Calculated properties

At the hybrid DFT (HSE06) level, SrPdSi [P213] shows a computed band gap of 0.00 eV.

At the DFT (r2SCAN) level, CaScSi2 [Amm2] shows a field gradient Vzz (Ca) of 0.63 ×10²¹ V/m², a field gradient's asymmetry (Ca) of 0.23, a quadrupole coupling size (Ca) of 0.623 MHz, a highest NQR line (Ca) of 0.133 MHz, a field gradient Vzz (Sc) of 0.92 ×10²¹ V/m² and a field gradient's asymmetry (Sc) of 0.62.

According to r²SCAN+U, Ba2NiReO6 [Fm-3m] has a states at the Fermi level of 0.49 per eV per atom.

According to r²SCAN+rVV10, Eu(H2SO4)2(HSO4)2 [P-1] has an energy above hull of 35 meV/atom, a cohesive energy of 4.24 eV/atom and a density of 2.89 g/cm³.

At the DFT (r2SCAN) level, monoclinic calcium neptunium oxide (Ca2NpO5) [C2/c] shows an electron density of states mass of 6.5 m_e, an effective density of conduction states at 300 K of 4.1e+20 per cm³, a distance to the next conduction band of its spin of 0.02 eV, a distance to the conduction bottom of the other spin of 0.14 eV, a hole density of states mass of 31 m_e and an effective density of valence states at 300 K of 4.4e+21 per cm³.

According to r²SCAN+rVV10 with HSE06 band edges, Pnma BiF3(010) on P4/nmm BaHCl(001) has a valence offset (film less substrate) of -3.00 eV.

At the r²SCAN+rVV10 shifted to the HSE06 gap level, orthorhombic cesium beryllium scandium telluride (CsBeScTe3) [Cmcm] shows a computed onset above band gap of 0.08 eV, an onset of direct absorption at 10 per μm of 2.37 eV, a direct absorption at 589 nm of 3.9 per μm and an efficiency of an ideal solar cell 0.5 μm thick by direct absorption of 26.8 %.

At the DFT (r2SCAN) level, D019 Ti3Ga [P6_3/mmc] shows a colour CIELAB (L*) of 79, a colour CIELAB (a*) of 0.00, a colour CIELAB (b*) of 3 and a colour CIELAB (C*) of 3.

At the PET-OMAD-S (machine-learned potential) level, La2SbSe [R-3m] shows a lowest optical phonon at the zone centre (negative if imaginary) of 105.5 cm⁻¹.

According to r²SCAN+rVV10, orthorhombic sodium silver cadmium chloride (Na2AgCdCl5) [Cmc2_1] has a field gradient Vzz (Ag) of -7.53 ×10²¹ V/m², a field gradient's asymmetry (Ag) of 0.22, a field gradient Vzz (Cd) of -6.37 ×10²¹ V/m² and a field gradient's asymmetry (Cd) of 0.22.

At the r²SCAN+rVV10 level, MgF2(100) with a CaO(100) overlayer shows a work of separation of 0.37 J/m², a shortest distance across of 2.05 Å and an interface dipole of -1.34 eV.

According to r²SCAN+rVV10, the interface between Pt(111) and BiOCl(001) (matlockite structure) (remark: this method failed a lab check: a work of adhesion's change between two substrates) has a work of separation of 0.49 J/m², a work of adhesion (at most twice the metal's surface energy) of 0.49 J/m² and a contact angle of 140 degrees.

According to DFT (r2SCAN), KNaSmNbO5 [P4/nmm] has a field gradient Vzz (K) of 2.04 ×10²¹ V/m², a field gradient's asymmetry (K) of 0.00, a quadrupole coupling size (K) of 2.98 MHz, a highest NQR line (K) of 1.49 MHz, a field gradient Vzz (Na) of 0.74 ×10²¹ V/m² and a field gradient's asymmetry (Na) of 0.00.

According to DFT (r2SCAN), rhombohedral erbium trialuminide [R-3m] has an electrons per atom (filled shells, Er 5d) of 2.7, a band centre from the Fermi level (filled shells, Er 5d) of -2.49 eV, an electrons per atom (filled shells, Al 3p) of 2.0 and a band centre from the Fermi level (filled shells, Al 3p) of -3.36 eV.

According to hybrid DFT (HSE06), a Sc-for-C substitution (Sc(C)) in 4H-carborundum [P6_3mc] (2b site (1/3, 2/3, 0.44)) (remark: further charges may be stable) has a transition level above valence band (+3/+2) of 0.51 eV, a transition level below conduction band (+3/+2) of 2.63 eV, a transition level above valence band (+2/+1) of 0.98 eV, a transition level below conduction band (+2/+1) of 2.16 eV, a transition level above valence band (+1/0) of 2.75 eV and a transition level below conduction band (+1/0) of 0.40 eV.

At the HSE06+SOC level, ZnCdSe (Zn fraction 0.6875)/Zn0.5625Mg0.4375S0.0625Se0.6875Te0.25 on a (001) Zn0.875Cd0.125Se substrate shows an electron barrier from the first layer into the second of 0.544 eV, a hole barrier from the first layer into the second of -0.0977 eV, a computed first layer's gap of 1.90 eV and a computed second layer's gap of 2.35 eV.

At the DFT (r2SCAN) level, GaAs3O9 [Cc] shows an energy above hull of 34 meV/atom, a cohesive energy of 4.23 eV/atom and a density of 4.20 g/cm³.

At the DFT (r2SCAN) level, monoclinic intermetallic Ba3Pd2Zn4 [C2/m] shows a permittivity at 633 nm (ε1) of -8.8 and a permittivity at 633 nm (ε2) of 12.

According to DFT (r2SCAN), scheelite-type ScVO4 [I41/a] (+2% biaxial strain in the (110) plane, other dimensions held) has a lowest optical phonon at the zone centre (negative if imaginary) of 158.6 cm⁻¹, a mean electronic relative permittivity of 5.459 and a long-wavelength refractive index (mean over directions) of 2.337.

At the DFT (r2SCAN) level, tetragonal zirconium titanium oxide (Zr2TiO6) [P4_2/mnm] shows a nearest neighbours (Ti–O) of 1.97 Å and a nearest neighbours (Zr–O) of 2.10 Å.

According to TPSS, hexagonal strontium diiodide [P-62m] (constrained to the BaI2 lattice) has a computed smallest direct gap of 3.235 eV.

At the hybrid DFT (HSE06) level, K4Ag3SnF14 [R-3m] shows a computed least direct gap of 2.26 eV.

At the r²SCAN with HSE06 band edges level, a Pt antisite on the Mg site (Pt(Mg)) in double perovskite La2MgPtO6 shows a transition level above valence band (+2/+1) of 1.88 eV, a transition level below conduction band (+2/+1) of 2.02 eV, a transition level above valence band (+1/0) of 2.12 eV, a transition level below conduction band (+1/0) of 1.78 eV, a transition level above valence band (0/-2) of 2.75 eV and a transition level below conduction band (0/-2) of 1.15 eV.

At the hybrid DFT (HSE06) level, a random alloy of Ba3V1.5Nb0.5O8 [R-3m] shows a gaps to the conduction edge at other points (near k = (0.42, 0, 0.93)) of 5.50 eV, a gaps to the conduction edge at other points (Γ) of 5.67 eV and a gaps to the conduction edge at other points (zone-boundary point k = (0, 0.5, 1)) of 5.68 eV.

According to GLLB-SC, beta-trigermanium tetranitride (remark: doubtful) has a hole mass (harmonic mean over directions) of 7.864 m_e.

At the r²SCAN+rVV10 level, hexagonal intermetallic Ca2SnBi2 [P6_3/mmc] shows an absorption of a small sphere in water (400 to 700 nm) of 17 μm²/μm³ and an absorption of a small sphere in water (700 to 1350 nm) of 4.6 μm²/μm³.

According to DFT (r2SCAN), orthorhombic intermetallic NbRh3Zn2 [Cmmm] has an interband ε2 (3 eV) of 26 and an interband ε2 (5 eV) of 9.8.

According to DFT (r2SCAN), hexagonal potassium tungsten sulfide (KW3S3) [P6_3/m] has a contrast of the reflectance between polarisations at 555 nm of 8 points.

At the DFT (r2SCAN) level, the As-S pair (As(Ge)–S(Ge)) in germanium-I (remark: at or just beyond a band edge in HSE06) shows a transition level above valence band (+1/-1) of 0.60 eV.

According to DFT (r2SCAN), CuAu5In2 [Pbam] has a formation energy of -0.11 eV/atom.

According to DFT (r2SCAN), tetragonal LiAcNH [P4/nmm] has a bulk modulus of 70 GPa.

According to DFT (r2SCAN), tetragonal hafnium nickel silicide (Hf4NiSi) [I422] has a resistivity at 300 K of 104.6 μΩ cm.